DFT results

formula, space group, case, theory, remark, result
InSb2S4F(20-1) slab, #12, "S termination above Sb, from the bulk band edges", r²SCAN+rVV10, -, surface electron affinity (EA) 3.98 eV
ordered Ba0.25Sr0.75S(110) slab, #123, film 9.1 angstroms in thickness, PBEsol, -, surface electron affinity (EA) 2.14 eV
MgCdZn3Te5, Cm, "(010) surface, 4.4 Å film", HISS+SOC, -, surface electron affinity (EA) 2.79 eV
K4ZnBi2 intermetallic, #20, "(010) surface, half a layer of K termination above K2Zn, from the bulk band edges", r²SCAN+rVV10, -, surface electron affinity (EA) 1.59 eV
Sr2Zr7O16 (strontium zirconium oxide), #148, "(01-12) surface, half a layer of ZrO2 termination above O, from the bulk band edges", HSE06, -, surface electron affinity (EA) 1.51 eV
AlGaSeS, #164, "freestanding sheet, 2 ML", LDA, -, surface electron affinity (EA) 4.65 eV
Sr5CaSe6 (strontium calcium selenide), #12, "(10-1) surface, Sr5CaSe6 termination above Sr5CaSe6, from the bulk band edges", HSE06, -, surface electron affinity (EA) 2.02 eV
iron difluoride(110) slab, #12, film 6.5 angstroms in thickness, r2SCAN, not the ground state, surface electron affinity (EA) 3.85 eV
pseudowollastonite-type strontium metagermanate(10-1) slab, #15, "O termination above Sr, from the bulk band edges", HSE06, -, surface electron affinity (EA) 2.82 eV
Li2BH6N(11-20) slab, #148, "H termination above 2 H and Li, from the bulk band edges", r2SCAN, -, surface electron affinity (EA) 1.09 eV
Hg2GeSiP4(001) slab, #82, "half a layer of P termination above HgSi, from the bulk band edges", HSE06, -, surface electron affinity (EA) 4.23 eV
YGaO3 (yttrium gallium oxide), #15, "(110) surface, O termination above Y, from the bulk band edges", r2SCAN, -, surface electron affinity (EA) 2.62 eV
AlGa3P2Sb2(11-20) slab, #160, film 6.1 angstroms in thickness, HSE06, -, surface electron affinity (EA) 4.69 eV
SrGaAlSe4, P4/nbm, "(101) surface, 9.6 Å film", HSE06, -, surface electron affinity (EA) 3.40 eV
Y2Se3, Fddd, "(103) surface, ending in Y2Se3 over Y2Se3, from the bulk band edges", r²SCAN+rVV10, -, surface electron affinity (EA) 3.91 eV
Si2CGe, Fmm2, "(110) surface, 4.9 Å film", TASK, -, surface electron affinity (EA) 4.61 eV
nickel(IV) oxide, -, "freestanding sheet, parallel bilayer, O-on-Ni stacking", r²SCAN+D3(BJ), -, electron affinity (EA) 7.02 eV
ordered HfS1.5Se0.5, #6, "freestanding sheet, 1-layer slab", r²SCAN+D3(BJ), -, surface electron affinity (EA) 5.01 eV
α-bismuth orthotantalate(010) slab, -, "half a layer of Bi termination above O, from the bulk band edges", r2SCAN, -, surface electron affinity (EA) 1.71 eV
cadmium diarsenide(100) slab, #98, "half a layer of Cd termination above As, from the bulk band edges", r²SCAN+rVV10, -, surface electron affinity (EA) 3.94 eV
HfNb3O6 (hafnium niobium oxide), #148, "(10-11) surface, O termination above O and HfNb, from the bulk band edges", r2SCAN, -, surface electron affinity (EA) 3.06 eV
weberite-type TaLa3O7(001) slab, -, "2 O termination above LaTa, from the bulk band edges", HSE06, -, surface electron affinity (EA) 1.44 eV
Ca4RuO6, R-3c, "(11-20) surface, ending in Ca2O2 over Ca, from the bulk band edges", r2SCAN, -, surface electron affinity (EA) 2.25 eV
bismuth oxytelluride(101) slab, #139, "Bi termination above O, from the bulk band edges", r2SCAN, -, surface electron affinity (EA) 3.68 eV